Computed values

Task: estimate the SevenNet-l3i5 (machine-learned potential) result for Mg8SnSi3O16 (space group Pm).
Answer: volume of the conventional unit cell 311.6 Å³, number of formula units Z 1 and volume per atom 11.13 Å³

Task: estimate the r2SCAN result for TiZr2MoN4 (space group P3m1) (remark: doubtful).
Answer: cell volume V 89.37 Å³ and number of formula units Z 1

Q: What does PBEsol give for Ti2HfCN2 (space group I4/mmm)?
A: The volume of the unit cell (Z = 2) is 124.3 Å³ and the volume per atom is 10.36 Å³.

Task: estimate the r2SCAN result for Ti3InN (space group C2/m).
Answer: unit-cell volume (Z = 4) 300.1 Å³

Q: What does LDA give for HfZn2Ge (space group P4/mmm)?
A: The volume of the unit cell is 61.06 Å³ and the number of atoms in the cell is 4.

Q: What does SCAN give for zircon-type CeVO4?
A: The unit-cell volume is 348.5 Å³ and the number of atoms in the cell is 24.

Q: What does HSE06 give for ScNbO4 (space group C2/m)?
A: The cell volume V is 326.5 Å³ and the number of atoms in the cell is 24.

Task: estimate the WC result for Si-I.
Answer: conventional cell volume (8 atoms) 160.4 Å³ and volume per atom 20.05 Å³

Q: What does vdW-DF2 give for Ag2MgCl2Br2 (space group Cmmm)?
A: The cell volume (14 atoms) is 382.5 Å³.

Q: What does r2SCAN give for WMoSe4 (space group P-6m2)?
A: The unit-cell volume is 130.4 Å³ and the number of formula units Z is 1.

Q: What does r2SCAN give for K2AgSbS4 (space group Fddd)?
A: The unit-cell volume is 1855 Å³ and the number of formula units Z is 8.

Q: What does PBEsol give for PdPtAs4 (space group P-1)?
A: The cell volume V (6 atoms) is 116.7 Å³ and the volume per atom is 19.45 Å³.

Q: What does PBEsol give for Al5As2Sb3 (space group R3m)?
A: The volume of the unit cell (hexagonal axes) is 797.2 Å³, the number of formula units Z is 3 and the volume per atom is 26.57 Å³.

Task: estimate the SevenNet-l3i5 (machine-learned potential) result for La2Ag3Si (space group Pmm2).
Answer: volume of the unit cell (Z = 1) 146.7 Å³

Task: estimate the rVV10 result for In3Ga5Se5S3 (space group P3m1).
Answer: unit cell volume 419.2 Å³ and number of atoms in the cell 16

Task: estimate the PET-OMAD-S (machine-learned potential) result for BaAlSi (space group P-6m2).
Answer: unit cell volume 80.62 Å³ and number of formula units Z 1

Q: What does r²SCAN+rVV10 give for Cs3KHBr5 (space group P4mm)?
A: The unit cell volume (10 atoms) is 353.6 Å³.

Task: estimate the r2SCAN result for NaCaLuH6 (space group P-6).
Answer: unit cell volume (Z = 1) 96.80 Å³

Task: estimate the HSE06 result for V7Re (space group I4/mmm).
Answer: volume of the unit cell 210.3 Å³ and number of atoms in the cell 16

Q: What does SevenNet-l3i5 (machine-learned potential) give for Hf2GeSiO8 (space group I-4)?
A: The unit-cell volume (24 atoms) is 245.3 Å³.

Q: What does LDA give for SrRh4P3 (space group P4/mmm)?
A: The cell volume (8 atoms) is 127.0 Å³.

Task: estimate the PBEsol result for PtAu (space group R-3m).
Answer: unit cell volume (hexagonal axes, Z = 3) 96.55 Å³

Q: What does r2SCAN give for MgBe2As2 (space group P-3m1)?
A: The conventional cell volume is 79.35 Å³ and the number of formula units Z is 1.

Task: estimate the r2SCAN result for Au2HPS4 (space group P1).
Answer: cell volume V 192.2 Å³, number of formula units Z 1 and volume per atom 24.03 Å³

Q: What does PBEsol give for SrZrCo2 (space group P4/mmm)?
A: The volume of the conventional unit cell is 72.40 Å³, the number of atoms in the cell is 4 and the volume per atom is 18.10 Å³.

Task: estimate the PBEsol result for TaPb2 (space group Fddd).
Answer: unit cell volume (48 atoms) 1132 Å³

Q: What does r²SCAN+rVV10 give for PbSn2Br2F4 (space group C2/m)?
A: The unit cell volume (Z = 2) is 383.9 Å³ and the volume per atom is 21.33 Å³.

Q: What does PW91 give for white tin (Sn)?
A: The cell volume V is 113.1 Å³ and the number of atoms in the cell is 4.

Q: What does PW91 give for LiNbO3 (space group Amm2)?
A: The cell volume (Z = 2) is 126.8 Å³.

Task: estimate the r2SCAN result for Sc8N7 (space group Fm-3m).
Answer: volume of the conventional unit cell (Z = 4) 731.4 Å³

Q: What does LDA give for CrB-type TaB?
A: The cell volume is 87.02 Å³ and the number of atoms in the cell is 8.

Q: What does r2SCAN give for LiPt5Cu3 (space group P-31m)?
A: The volume of the unit cell is 248.6 Å³ and the number of formula units Z is 2.